DFT results

Task: estimate the DFT-HSE06 result for SnPbZn2SeTe3 [Pm, monoclinic].
Answer: volume 31.4 Å³/atom

Task: estimate the PET-OMat-S (machine-learned potential) result for Sc3Ti3FeBiSb [P-6].
Answer: volume 20.2 Å³/atom

Q: What does WC give for LaAu2Zn2 [I4/mmm, tetragonal] (+1% uniaxial strain along [001])?
A: The volume is 20.5 Å³/atom.

Q: What does DFT-r2SCAN give for Sr2PuRuO6 [P2_1/c, monoclinic]?
A: The volume is 13.8 Å³/atom.

Task: estimate the DFT-r2SCAN result for Nb14VSn [P4/mmm, tetragonal].
Answer: volume 18.0 Å³/atom

Task: estimate the DFT-r2SCAN result for BaCaCuO3 [C2/m, monoclinic].
Answer: volume 14.6 Å³/atom

Q: What does r²SCAN+rVV10 give for LiInSb2 [Pca21]?
A: The volume is 28.4 Å³/atom.

Task: estimate the DFT-r2SCAN result for CrAm3N5 [I4/mcm, tetragonal].
Answer: volume 13.2 Å³/atom